Simulation summary

| compound | symmetry | system | theory | remark | result |
|---|---|---|---|---|---|
| SmMgTl | P-62m | - | DFT-r2SCAN | 4f levels left out | states at Fermi level 0.10 per eV per atom; unenhanced Sommerfeld coefficient 0.72 mJ/(mol K²); density 7.98 g/cm³; states at Fermi level with spin-orbit coupling 0.07 per eV per atom |
| YAuIn | P-62m | - | DFT-r2SCAN | - | energy above hull 0.0 meV/atom; cohesive energy 4.18 eV/atom; states at Fermi level 0.34 per eV per atom; unenhanced Sommerfeld coefficient 2.37 mJ/(mol K²); density 9.74 g/cm³; formation energy with spin-orbit coupling -0.898 eV/atom |
| Mg2Rh | I4/mmm | - | PBEsol+DMFT | - | electronic heat capacity coefficient γ 2.250 mJ/(mol K²) |
| LuScNi2Ga4 | Amm2 | - | PBEsol+DMFT | - | electronic heat capacity coefficient γ 6.560 mJ/(mol K²) |
| potassium tetrabromoindate (KInBr4) | Pnna | - | r2SCAN+rVV10 | - | vibrational entropy (50 K) 73.2 J/(mol K); vibrational entropy (100 K) 146.4 J/(mol K); vibrational entropy (200 K) 238.2 J/(mol K); vibrational entropy (298 K) 295.8 J/(mol K); vibrational entropy (600 K) 398.4 J/(mol K); vibrational entropy (1000 K) 474.6 J/(mol K) |
| BaTm2O4 | Pnma | - | DFT-r2SCAN | - | isochoric heat capacity (50 K) 32.2 J/(mol K); isochoric heat capacity (100 K) 73.5 J/(mol K); isochoric heat capacity (200 K) 125.3 J/(mol K); isochoric heat capacity (298 K) 147.7 J/(mol K); isochoric heat capacity (600 K) 166.6 J/(mol K); isochoric heat capacity (1000 K) 171.5 J/(mol K) |
| YbP5 | P2_1 | - | DFT-r2SCAN | - | energy above hull 0.0 meV/atom; cohesive energy 3.70 eV/atom; states at Fermi level 0.41 per eV per atom; unenhanced Sommerfeld coefficient 5.82 mJ/(mol K²); density 4.54 g/cm³; formation energy with spin-orbit coupling -0.552 eV/atom |
| La2NiCu3As4 | P-4m2 | - | DFT-r2SCAN | - | energy above hull 63 meV/atom; cohesive energy 4.34 eV/atom; states at Fermi level 0.28 per eV per atom; unenhanced Sommerfeld coefficient 6.6 mJ/(mol K²); density 7.62 g/cm³ |
| Ti2InN MAX phase | - | - | PBEsol+DMFT | - | electronic heat capacity coefficient γ 6.924 mJ/(mol K²) |
| amorphous Si9Te62Se29 | - | - | r2SCAN+rVV10 | a learned potential made the glass | vibrational entropy at 300 K 5.62 k_B per atom; zero-point energy 22.9 meV/atom |
| Rh3NiGa2 | P-3m1 | -1% strain applied along the [1-100] axis | PBEsol+DMFT | - | electronic heat capacity coefficient γ 27.138 mJ/(mol K²) |
| CdZnS2 | Pmn21 | - | r2SCAN+rVV10, harmonic, at constant volume | - | harmonic heat capacity at 298 K by r2SCAN 91.2 J/(mol K) |